[r2SCAN+rVV10] ClY (R-3m): d ln μ/d ln V of the magnetic moment μ = -0.04, K = 26.8 GPa